- Ni5Zn4Al (P4/mmm): DFT-r2SCAN volume-specific absorption cross-section σ_abs/V of a small sphere in H₂O (400–700 nm) 26 μm²/μm³, volume-specific absorption cross-section σ_abs/V of a small sphere in H₂O (700–1350 nm) 5.6 μm²/μm³
- ZrNiRhZn (F-43m, cubic): DFT-r2SCAN volume-specific absorption cross-section σ_abs/V of a small sphere in H₂O (400–700 nm) 12 μm²/μm³, volume-specific absorption cross-section σ_abs/V of a small sphere in H₂O (700–1350 nm) 8.4 μm²/μm³
- Sr3Ag7Al2 (R-3m): DFT-r2SCAN volume-specific absorption cross-section σ_abs/V of a small sphere in H₂O (400–700 nm) 34 μm²/μm³, volume-specific absorption cross-section σ_abs/V of a small sphere in H₂O (700–1350 nm) 3.5 μm²/μm³
- HfCuGeAs (P4/nmm, tetragonal): DFT-r2SCAN volume-specific absorption cross-section σ_abs/V of a small sphere in H₂O (400–700 nm) 11 μm²/μm³, volume-specific absorption cross-section σ_abs/V of a small sphere in H₂O (700–1350 nm) 5.2 μm²/μm³
- Pt2Cu3Zn6 (P1): DFT-r2SCAN volume-specific absorption cross-section σ_abs/V of a small sphere in H₂O (400–700 nm) 21 μm²/μm³, volume-specific absorption cross-section σ_abs/V of a small sphere in H₂O (700–1350 nm) 2.7 μm²/μm³
- Cr7Se8 (C2/m): DFT-r2SCAN volume-specific absorption cross-section σ_abs/V of a small sphere in H₂O (400–700 nm) 17 μm²/μm³, volume-specific absorption cross-section σ_abs/V of a small sphere in H₂O (700–1350 nm) 14 μm²/μm³
- SrLa2As3 (P-3m1): r2SCAN+rVV10 volume-specific absorption cross-section σ_abs/V of a small sphere in H₂O (400–700 nm) 14 μm²/μm³, volume-specific absorption cross-section σ_abs/V of a small sphere in H₂O (700–1350 nm) 14 μm²/μm³
- Pt3Ge2Si2 (C2/m): DFT-r2SCAN volume-specific absorption cross-section σ_abs/V of a small sphere in H₂O (400–700 nm) 15 μm²/μm³, volume-specific absorption cross-section σ_abs/V of a small sphere in H₂O (700–1350 nm) 5.4 μm²/μm³
- CrMnFe (P3m1): DFT-r2SCAN volume-specific absorption cross-section σ_abs/V of a small sphere in H₂O (400–700 nm) 11 μm²/μm³, volume-specific absorption cross-section σ_abs/V of a small sphere in H₂O (700–1350 nm) 4.7 μm²/μm³
- La2PtAl3 (R-3m, rhombohedral): DFT-r2SCAN volume-specific absorption cross-section σ_abs/V of a small sphere in H₂O (400–700 nm) 16 μm²/μm³, volume-specific absorption cross-section σ_abs/V of a small sphere in H₂O (700–1350 nm) 4.1 μm²/μm³
- CuZn3 (Cmcm, orthorhombic): DFT-r2SCAN volume-specific absorption cross-section σ_abs/V of a small sphere in H₂O (400–700 nm) 11 μm²/μm³, volume-specific absorption cross-section σ_abs/V of a small sphere in H₂O (700–1350 nm) 4.0 μm²/μm³
- La2Pd3AgZn4 (P-4m2, tetragonal): DFT-r2SCAN volume-specific absorption cross-section σ_abs/V of a small sphere in H₂O (400–700 nm) 26 μm²/μm³, volume-specific absorption cross-section σ_abs/V of a small sphere in H₂O (700–1350 nm) 4.4 μm²/μm³